First-principles data

C₄H₆I₂N₂Zn (space group Cmcm, #63)
functional: r2SCAN+D3(BJ)-ATM
volume of the unit cell (60 atoms): 1020 Å³
volume per atom: 17.01 Å³

AlP₃O₉ (space group Cc, #9)
functional: r2SCAN+rVV10
conventional cell volume: 595.9 Å³
number of formula units Z: 4

ordered W₀.₇₅Mo₀.₂₅ (space group P2/m, #10)
functional: GGA-PBEsol
volume of the conventional unit cell: 62.41 Å³
number of atoms in the cell: 4

Rb4Cu6O5 (space group P63/m)
functional: r2SCAN+U
cell volume: 593.4 Å³
number of formula units Z: 2
volume per atom: 19.78 Å³

Mg₈Pd (space group I4/mmm, #139)
functional: r²SCAN
unit cell volume: 370.4 Å³
number of atoms in the cell: 18

AlN (space group Pa3̄, #205)
functional: GGA-PBEsol
unit-cell volume: 160.1 Å³
number of atoms in the cell: 16
volume per atom: 10.01 Å³

TiWZn₄ (space group F4̄3m, #216)
functional: HSE
volume of the unit cell: 340.8 Å³
number of atoms in the cell: 24
volume per atom: 14.20 Å³

Ni₃AuSn₆ (space group R3̄m, #166)
functional: r²SCAN
cell volume V (hexagonal axes, Z = 3): 595.8 Å³

WC-type CrC (space group P6̄m2, #187)
functional: r²SCAN
unit cell volume: 16.36 Å³
number of atoms in the cell: 2

LiCaGa₂ (space group F4̄3m, #216)
functional: GGA-PBE
unit-cell volume: 321.9 Å³
number of atoms in the cell: 16
volume per atom: 20.12 Å³

Ba₆Ga₂O₈(O₂) (space group I4/m, #87)
functional: r²SCAN
unit cell volume: 644.4 Å³
number of formula units Z: 2

ZnGa₂SiAs₄ (space group I4̄2m, #121)
functional: r²SCAN
conventional cell volume (Z = 2): 353.6 Å³
volume per atom: 22.10 Å³

NbWS₃Te (space group Pm, #6)
functional: PBE+D3(BJ)
cell volume V (Z = 2): 233.6 Å³

V2Pd (space group P4/nmm)
functional: GGA-PBEsol
unit cell volume (6 atoms): 81.04 Å³

Hf₃ZrB₄N (space group Pmmm, #47)
functional: GGA-PBEsol
conventional cell volume (Z = 1): 103.8 Å³

TiMoW₄PtAl (space group Pm, #6)
functional: r2SCAN-L
conventional cell volume: 125.6 Å³
number of atoms in the cell: 8

K₂Na₂Mg₃ZnP₄ (space group Fmm2, #42)
functional: mBEEF
unit cell volume: 1083 Å³
number of formula units Z: 4
volume per atom: 22.56 Å³

CsSrTeCl (space group P4/nmm)
functional: r²SCAN
unit cell volume (8 atoms): 314.9 Å³

Ba2Pd2LiAgZn2 (space group Pm)
functional: GGA-PBEsol
unit cell volume: 189.7 Å³
number of formula units Z: 1
volume per atom: 23.72 Å³

AsP3 (space group R3)
functional: GGA-PBEsol
cell volume (hexagonal axes): 230.4 Å³
number of atoms in the cell: 12

C₈H₁₃BaCoNO₁₀ (space group P1̄, #2)
functional: r2SCAN+U+rVV10
volume of the conventional unit cell: 629.7 Å³
number of atoms in the cell: 68

TlHBr2 (space group I4/mcm)
functional: r2SCAN+rVV10
unit-cell volume: 429.1 Å³
number of formula units Z: 4

C₁₈H₁₄N₂O₂Se₂ (space group P2₁/c, #14)
functional: rVV10
conventional cell volume: 763.5 Å³
number of atoms in the cell: 76

B2 TiCu
functional: MACE-MPA-0 (machine-learned potential)
cell volume V (2 atoms): 29.19 Å³